Computed values

DFT-r2SCAN gives OsRe3O8 (Immm) (remark: the magnetic order is undecided) a magnetic moment of 0.00 μB per formula unit. DFT-r2SCAN predicts that Fe8Rh3Pd (Immm) has a total spin moment of 27.45 μB/formula unit. vdW-DF-cx gives MoFeB (P-62m) (remark: another spin order may be lower) a M_tot of 1.22 μB per formula unit. r²SCAN+rVV10 predicts that CuHgSCl (Pbam) has a net moment per formula unit of 0.00 μB. r²SCAN+rVV10 predicts that LiCu2PSe4 (Pmn21) has a net magnetic moment of 0.00 μB/formula unit. PBE0 predicts that scacchite (MnCl2) (R-3m) (remark: in its own antiferromagnetic order) has a magnetic moment of 0.00 μB per formula unit. DFT-r2SCAN gives SrPrNiO4 (Cmmm) (remark: 4f moments left out) a magnetic moment of 0.00 μB per formula unit. r²SCAN+rVV10 predicts that RbLi2Bi2SbSe3S3 (C2/m) has a total spin moment of 0.00 μB/formula unit. DFT-r2SCAN gives LaPtH3 (Cmcm) a total magnetic moment of 0.00 μB per formula unit. DFT-PBE gives MnFeO3 (R3c) (remark: another spin order may be lower) a magnetic moment of 7.62 μB per formula unit. DFT-r2SCAN gives BaSrRuHfO6 (F-43m) (remark: another spin order may be lower) a net moment per formula unit of 2.0 μB. PBEsol+SOC predicts that NbCoGa2 (P4/mmm) has a net magnetic moment per f.u. of 0.36 μB. DFT-r2SCAN gives NaLaW2O8 (I4/m) a net magnetic moment of 0.00 μB per formula unit. r²SCAN+rVV10 predicts that MgBiSb (P4/nmm) has a magnetic moment of 0.00 μB per formula unit. DFT-HSE06 predicts that NbVO4 (Cmmm) (remark: other calculations of this phase find no net moment) has a magnetic moment per formula unit of 2.00 μB. DFT-r2SCAN gives BaYPt2 (Pmmn) a magnetic moment of 0.00 μB/formula unit. r²SCAN+U predicts that NaCo7F16 (I422) (remark: the magnetic order is undecided) has a total spin moment of 3.76 μB per formula unit. r²SCAN+rVV10 predicts that MgCd7Te8 (F-43m) has a magnetic moment per formula unit of 0.00 μB. r²SCAN+rVV10 gives La2SiCl2 (C2/m) a M_tot of 0.00 μB per formula unit. rev-vdW-DF2 predicts that IrPO2F6 (Cmmm) (remark: another spin order may be lower) has a magnetic moment of 2.0 μB/formula unit. r²SCAN+rVV10 gives K3NaO (Pm-3m) a total spin moment of 0.00 μB/formula unit. DFT-r2SCAN gives ScGa4 (Imma) a magnetic moment of 0.00 μB/formula unit. r²SCAN+U predicts that CaCuO2 (Cmmm) has a net magnetic moment of 0.00 μB per formula unit. r²SCAN+rVV10 gives Rb15Ga(BF4)Br12Cl3 (R3m) a magnetic moment of 0.00 μB per formula unit. DFT-r2SCAN gives Li3Be3As2P (P4/nmm) a total magnetic moment per formula unit of 0.00 μB. r²SCAN+U gives CrTi2O5 (P-1) a net magnetic moment per f.u. of 0.00 μB. DFT-r2SCAN gives ScRh2Al (Fm-3m) a net magnetic moment per f.u. of 0.00 μB. DFT-r2SCAN predicts that TiFe3Co8Si4 (Pm-3m) has a M_tot of 20.0 μB per formula unit. DFT-PBE predicts that Li7ZnSi (P3m1) has a total magnetic moment per formula unit of 0.00 μB. rMGGAC gives NbCo2Ge (Fm-3m) a total magnetic moment of 2.99 μB/formula unit. PBEsol+SOC gives TiCoGe (P-62m) a net magnetic moment of 0.14 μB/formula unit. r²SCAN+U gives Sr2CrSbO6 (P21/c) a net moment per formula unit of 0.00 μB.